[r2SCAN+rVV10] C5H16Cl2O9P2Zn (P-1): energy above hull = 146 meV/atom, cohesive energy = 4.12 eV/atom, density = 2.02 g/cm³